LaNi<sub>2</sub>(100) [Fd-3m] on a Sb<sub>2</sub>Te(0001) [P-3m1] substrate was studied in r2SCAN+rVV10, where its shortest distance across equals 2.48 Å and its contact potential equals -1.55 eV.
Within r2SCAN+rVV10, FeNi<sub>3</sub>(100) [Pm-3m] on a MnS(100) [Fm-3m] substrate is found to have a shortest distance across of 2.46 Å and an interface dipole of 1.14 eV.
HfC(100) [Fm-3m] on a NaF(100) [Fm-3m] substrate was studied in r2SCAN+rVV10, where its shortest distance across equals 2.48 Å and its interface dipole equals 2.61 eV.
Au(111) [Fm-3m] on a ZrO<sub>2</sub>(100) [P4<sub>2</sub>/nmc] substrate, lattice match 4 was studied in r2SCAN+rVV10, where its shortest distance across equals 2.43 Å and its interface dipole equals 1.02 eV.
Within r2SCAN+rVV10, NbP(001) [I4<sub>1</sub>md] on a TiC(100) [Fm-3m] substrate is found to have a shortest distance across of 2.14 Å.
Within r2SCAN+rVV10, VH<sub>2</sub>(111) [Fm-3m] on an InF<sub>3</sub>(0001) [R-3c] substrate is found to have a shortest distance across of 2.09 Å and an interface dipole of -0.536 eV.
P63/mmc V2AlC(0001) on P4/nmm LaSF(001) was studied in r2SCAN+rVV10, where its shortest distance across equals 2.31 Å and its interface dipole equals 0.51 eV.
Cs(110) [Im-3m] on a SrCN<sub>2</sub>(01-12) [R-3m] substrate was studied in r2SCAN+rVV10, where its shortest distance across equals 3.14 Å and its interface dipole equals 0.76 eV.
Within r2SCAN+rVV10, FePt(100) [P4/mmm] on a HgCdTe<sub>2</sub>(100) [P-4m2] [zincblende (110)] substrate is found to have a shortest distance across of 2.66 Å and an interface dipole of 0.44 eV.
Pm-3m ScPt3(110) on C2 BaTi2O5(10-1) was studied in r2SCAN+rVV10, where its shortest distance across equals 2.10 Å and its interface dipole equals -0.101 eV.
SnF<sub>4</sub>(001) [I4/mmm] on an InP(100) [F-43m] substrate was studied in r2SCAN+rVV10, where its shortest distance across equals 2.10 Å.
Nb(110) [Im-3m] on a CaMg<sub>2</sub>As<sub>2</sub>(0001) [P-3m1] substrate, lattice match 3 was studied in r2SCAN+rVV10, where its shortest distance across equals 2.74 Å and its interface dipole equals 2.11 eV.
Within r2SCAN+rVV10, Pt<sub>3</sub>Te<sub>4</sub>(0001) [R-3m] on a Te(10-10) [P3<sub>1</sub>21] substrate is found to have a shortest distance across of 3.31 Å and an interface dipole of 0.04 eV.
P-3m1 Ni2In3(0001) on P63/mmc NiSb(0001) was studied in r2SCAN+rVV10, where its shortest distance across equals 2.46 Å and its contact potential equals -0.265 eV.
Within r2SCAN+rVV10, SiO<sub>2</sub>(10-10) [P3<sub>2</sub>21] on a ScPO<sub>4</sub>(110) [I4<sub>1</sub>/amd] substrate is found to have a shortest distance across of 1.68 Å.
Ti<sub>5</sub>Si<sub>3</sub>(10-10) [P6<sub>3</sub>/mcm] on a Bi<sub>4</sub>Ge<sub>3</sub>O<sub>12</sub>(110) [I-43d] substrate was studied in r2SCAN+rVV10, where its shortest distance across equals 1.82 Å and its interface dipole equals -0.47 eV.